Calculated properties

At the r²SCAN level, KSrNb2O6 (P4/mmm) shows a magnetic moment of 0.00 μB/atom.
At the r²SCAN level, Pr3SiN3Se2 (R-3, no. 148) shows a Pr 5d electron count per atom (filled states) of 1.6, a centroid of the occupied Pr 5d PDOS (E_VBM = 0) of -2.03 eV, a Si 3p electron count per atom (filled states) of 1.0, a centroid of the occupied Si 3p PDOS (E_VBM = 0) of -3.70 eV, a N 2p electron count per atom (filled states) of 4.3 and a centroid of the occupied N 2p PDOS (E_VBM = 0) of -1.83 eV.
According to r²SCAN + SOC, Pd2Fe (I4/mmm, no. 139) has an anisotropy constant K of -1.28 MJ/m³, an E_MAE of -0.35 meV per magnetic atom and a spin magnetization of 1.08 T.
At the MACE-MPA-0 (machine-learned potential) level, CoNiAgCu (Pmm2) (+0.5% uniaxial strain along [001]) shows a mean atomic volume of 13.1 Å3/atom.